crystal	symmetry	system	method	remark	result
WMoPbK2O8	No. 160	-	GAM	-	m_h* (harmonic average over directions) 1.302 m0; mixing energy relative to K2PbMo2O8 and K2PbW2O8 in the R-3m structure 0.084 meV per atom
SrAg2SnS3Se	P1	-	r²SCAN	-	m_h* (harmonic average over directions) 0.409 m0
SnGeSeTe	No. 11	-	LDA	-	m_h* (harmonic average over directions) 0.295 m0
ZrAgScSe4	No. 74	-	vdW-DF-cx	doubtful: the gap is so narrow that the bands may be inverted	m_h* (harmonic average over directions) 0.266 m0
Cs2SeI4	No. 139	-	HISS	doubtful	m_h* (harmonic average over directions) 4.495 m0
LaCa2AsO6	No. 14	-	PBEsol	-	m_h* (harmonic average over directions) 1.866 m0
CrLi2OBr5	No. 8	-	vdW-DF-cx	doubtful	m_h* (harmonic average over directions) 3.413 m0
Ba3GeS4	No. 123	-	WC	-	m_h* (harmonic average over directions) 0.402 m0
AuRb3Cl2	No. 71	-	r²SCAN	-	m_h* (harmonic average over directions) 1.560 m0
Ti2ZrHfO8	No. 8	-2.4% biaxial strain in the (001) plane, other dimensions held	GLLB-SC	doubtful	m_h* (harmonic average over directions) 2.556 m0
Ag3NaBr3I	No. 8	-	r²SCAN	-	m_h* (harmonic average over directions) 0.833 m0; highest Γ-point phonon frequency of the simulation cell 178.4 cm⁻¹; mixing energy relative to Ag4Br3I and Na4Br3I in the I-42m structure -0.133 meV per atom
CdHgMgS3	No. 156	on the lattice of MgHgZnS3	LDA	-	m_h* (harmonic average over directions) 0.288 m0